Calculated properties

Q: What does r2SCAN give for scheelite-type BaWO4?
A: The E_f is -2.88 eV atom⁻¹.
In the lab, it shows a formation enthalpy of -407.7 kcal/mol (298 K).